First-principles data

LiTaIrGa (space group F4̄3m, No. 216) (carriers: electrons) was studied in a thermal average over PBEsol's bands (fitted to HSE06's, with spin-orbit coupling), where its HSE06 conductivity effective mass of electrons equals 0.436 m0.